DFT results

Crystal & Symmetry & System & Method & Remark & Result \\
\hline
Ca5PdO6 & C2/m & - & DFT (r2SCAN) & - & ΔE$_{hull}$ 86 meV per atom; cohesive energy 5.35 eV atom⁻¹; theoretical density 4.19 g/cm3 \\
CaAl2O4 & P21/m & Zr substituting for Al (site 2 of 2), 1 in 8 & vdW-DF2 & doubtful: differences from other cells or methods may come from unequal k-meshes, smearings or other settings & highest spin moment of any atom 0.478 Bohr magnetons \\
Ca$_{5}$Pd$_{2}$Sb & I4/mcm, #140 & - & DFT (r2SCAN) & metallic, and in good metals electrons carry most of the heat & bulk/shear modulus ratio 2.05; longitudinal acoustic velocity 4.07 km/s; sound velocity v$_{T}$ (shear mode) 2.21 km/s; average sound velocity 2.47 km/s; Debye temperature (Θ$_{D}$) 242 K; amorphous limit of the lattice thermal conductivity 0.51 W/m-K \\
La2ScAg2 & P4/mbm & - & DFT (r2SCAN) & - & position of the reflectivity dip 430 nm; minimum reflectance of the dip 42 % \\
RbCuCl$_{3}$ & Pbcn, #60 & - & r²SCAN+U+rVV10 & - & first-neighbor distance r(Cu–Cl) 2.29 Å; first-neighbor distance r(Rb–Cl) 3.36 Å \\
Rb$_{2}$CaThTe$_{4}$ & P2/m, #10 & - & r²SCAN+rVV10 shifted to the HSE06 gap & - & static refractive index n(0) 2.40; high-frequency relative permittivity 5.78; refractive index n (λ = 589 nm) 2.68; long-wavelength birefringence 0.138; birefringence value (Δn) at λ = 589 nm 0.238; direct optical absorption onset E$_{onset}$ at 1 μm⁻¹ 2.64 eV \\
LaPdAlGa & Amm2, #38 & periodic 1/1 multilayer & DFT (r2SCAN) & - & theoretical density 6.587 g/cm3; average nearest-neighbor distance 2.724 Å; a 4.328 Å; unit cell dimension b 4.420 Å; lattice parameter c 18.03 Å; mean Ga–neighbor distance (3 nearest neighbors) 2.548 Å \\
hexagonal GdInO$_{3}$ & - & - & DFT-PBEsol & - & stiffness coefficient c$_{11}$ 216 GPa; stiffness coefficient c$_{12}$ 113 GPa; stiffness coefficient c$_{13}$ 113 GPa; stiffness coefficient c$_{33}$ 252 GPa; stiffness coefficient c$_{44}$ 63.5 GPa \\
TiNbAl$_{4}$ & Amm2, #38 & - & DFT (r2SCAN) & - & formation enthalpy -0.45 eV atom⁻¹ \\
Ti$_{4}$InSnN$_{2}$ & P$\bar{6}$m2, #187 & - & DFT (r2SCAN) & - & N-site V$_{zz}$ 0.01 ×10²¹ V/m² \\
BaAg2F6 & P-31m & - & DFT (r2SCAN) & - & local magnetic moment on Ag 0.58 Bohr magnetons; local magnetic moment on F 0.14 Bohr magnetons \\
ThTeSe & Pnma, #62 & - & DFT (r2SCAN) & - & calculated band gap E$_{g}$ 0.36 eV \\